First-principles data

| Formula | Symmetry | Theory | Remark | Result |
|---|---|---|---|---|
| Li5Pt2H12 | R-3m | r2SCAN | - | net moment 0.00 μB/formula unit |
| NaN3 | Pnnm, No. 58 | r2SCAN | - | net moment per formula unit 0.00 μB |
| Ni3Fe | Fm-3m | LDA | another spin order may be lower | net moment 4.35 μB/formula unit |
| AgBrCl4 | C222_1, No. 20 | PBE | - | net moment 0.00 μB/formula unit |
| Cs3AgS | Pm-3m, No. 221 | PBE | - | magnetic moment 0.00 μB/formula unit |
| LiCrTiO4 | Imma, No. 74 | LDA | - | magnetic moment 0.00 μB per formula unit |
| cubic perovskite SrRuO3 | - | r2SCAN | doubtful | total magnetic moment 2.24 μB per formula unit |
| Ca3Tl | Fm-3m, No. 225 | r2SCAN | - | total magnetic moment 0.00 μB/formula unit |
| PtGeSbS4Cl3 | P-1, No. 2 | r²SCAN+rVV10 | - | net moment 0.00 μB/formula unit |
| SbSeCl | Pnma, No. 62 | r²SCAN+rVV10 | - | net magnetisation 0.00 μB per formula unit |
| Sr2Ag12Al5 | R-3m, No. 166 | r2SCAN | - | total spin moment 0.00 μB/formula unit |
| NiCu35Ge4 | Pmm2, No. 25 | PBEsol | - | magnetic moment 0.00 μB per formula unit |